Simulation summary

With PBEsol, we obtain for Ca2FeRh4B4 (space group Fmmm) a unit cell volume (Z = 4) of 565.8 Å³.
With PET-OMAD-S (machine-learned potential), we obtain for Nowotny–Juza LiCdAs a unit cell volume (Z = 4) of 242.3 Å³.